compound & space group & method & remark & total magnetic moment [μB per formula unit] \\
\hline
sodium lithium aluminum arsenide (NaLi$_2$AlAs$_2$) & I$\bar{4}$2d & r2SCAN+rVV10 & - & 0.00 \\
Mg15Hf48SnN16 & Fmm2 & DFT-r2SCAN & - & 0.00 \\
HfMnRhFe intermetallic & P$\bar{4}$2m & DFT-PBEsol & another spin order may be lower & 4.22 \\
Ni$_2$CrP$_2$O$_9$ & Iba2 & DFT-r2SCAN & - & 0.00 \\
cobalt tantalum oxide (CoTa$_2$O$_6$) & P4$_2$/mnm & r2SCAN+U & - & 0.00 \\
manganese platinum oxide (Mn$_3$PtO) & P$\bar{4}$m2 & DFT-r2SCAN & - & 0.00 \\
CaPuBr6 & R-3 & r2SCAN+rVV10 & - & 4.0 \\
barium copper zinc arsenide (BaCuZnAs$_2$) & I$\bar{4}$m2 & DFT-r2SCAN & - & 0.00 \\
LiRuP & P4/nmm & DFT-r2SCAN & - & 0.00 \\
Li$_2$RhCd intermetallic & F$\bar{4}$3m & DFT-r2SCAN & - & 0.00 \\
MnFeCo$_3$Ni$_3$ intermetallic & P$\bar{4}$m2 & DFT-PBEsol & another spin order may be lower & 11.03 \\
HfCo$_2$Cu intermetallic & P4/mmm & optPBE-vdW & - & 0.67 \\
calcium manganese fluoride (CaMnF$_6$) & R$\bar{3}$m & RS-DDH & another spin order may be lower & 3.00 \\
GaCrSbO$_6$ & P4$_2$nm & r2SCAN+U & the magnetic order is undecided & 0.00 \\
barium chromium vanadium oxide (Ba$_2$CrV$_2$O$_9$) & P2$_1$ & DFT-r2SCAN & another spin order may be lower & 2.00 \\
Zn$_2$H$_4$C(CO$_3$)$_2$ & Cm & DFT-r2SCAN & - & 0.00 \\
Ta12Ge2C11 & P-3m1 & DFT-r2SCAN & - & 0.00 \\
lanthanum technetium gallium boride (LaTc$_2$Ga$_2$B) & P4/mmm & DFT-PBEsol & - & 0.00 \\
tantalum sulfide (Ta$_3$S$_2$) & I4/mmm & r2SCAN+rVV10 & - & 0.00 \\
yttrium indium oxide (YInO$_3$) & R$\bar{3}$ & HSE06+D3 & - & 0.00 \\
MnGaB & Pmmn & DFT-r2SCAN & the magnetic order is undecided & 2.15 \\
Ag$_3$MnAs$_2$O$_8$ & C2/c & DFT-r2SCAN & another spin order may be lower & 4.00 \\
MnCoPt$_3$Ni$_3$ intermetallic & P$\bar{4}$m2 & DFT-PBEsol & - & 0.29 \\
Re$_2$SSe$_2$Te & P$\bar{3}$m1 & DFT-PBEsol & - & 0.30 \\
LaYO3 & Ibca & DFT-HSE06 & - & 0.00 \\
platinum copper phosphide (PtCu$_2$P$_2$) & Cmc2$_1$ & r2SCAN+rVV10 & - & 0.00 \\
MnRuGe4 & I4/mcm & DFT-r2SCAN & - & 0.00 \\
BaMn$_2$VO$_4$(AsO$_4$) & R3 & r2SCAN+U & - & 0.00 \\
titanium tantalum sulfide (TiTaS$_4$) & C2/m & r2SCAN+rVV10 & - & 0.00 \\
Zr$_2$N$_2$Se & P$\bar{3}$m1 & DFT-r2SCAN & - & 0.00 \\
HfTi3Ru4 & Im-3m & DFT-r2SCAN & - & 0.00 \\
BiAl2O3F3 & P63cm & r2SCAN+D4 & - & 0.00 \\